Simulation summary

r²SCAN+rVV10 run on Ag2GeCl6 (P-31m, no. 162) finished: cell volume (Z = 1) = 198.4 Å³
HSE06 run on quadruple perovskite CeCu3Cr4O12 finished: cell volume V (Z = 2) = 384.8 Å³, volume per atom = 9.620 Å³
r²SCAN+SOC run on PtAg2Zn3 (P4/mmm) finished: cell volume V (6 atoms) = 90.44 Å³
LDA run on Hf3TiO8 (hafnium titanium oxide) (Immm, no. 71) finished: unit cell volume = 279.6 Å³, number of formula units Z = 2
PBEsol run on Ba2RhPdSn4 (Amm2) finished: cell volume = 419.0 Å³, number of atoms in the cell = 16, volume per atom = 26.19 Å³
r2SCAN run on TaRuTe4 (tantalum ruthenium telluride) (C2/m, no. 12) finished: cell volume (24 atoms) = 664.3 Å³
r²SCAN+rVV10 run on LaInS2 (R-3m) finished: unit cell volume (hexagonal axes) = 342.2 Å³, number of formula units Z = 3
SevenNet-0 (machine-learned potential) run on CuAu2BiSe4 (I-42m) finished: unit cell volume (16 atoms) = 428.4 Å³, volume per atom = 26.78 Å³
PBEsol run on Pd4CoCu3O8 (palladium cobalt copper oxide) (R-3m, no. 166) (remark: doubtful) finished: conventional cell volume (hexagonal axes) = 515.8 Å³, number of atoms in the cell = 48
r²SCAN+D4 run on B2S3Cl2 (P21, no. 4) finished: conventional cell volume (Z = 2) = 351.1 Å³, volume per atom = 25.08 Å³
rSCAN run on intermetallic Mn2AlZn (P4/mmm, no. 123) (remark: doubtful) finished: unit-cell volume (4 atoms) = 56.20 Å³
PBE run on Cd6S3TeSe2 (P31m, no. 157) finished: unit-cell volume (12 atoms) = 345.8 Å³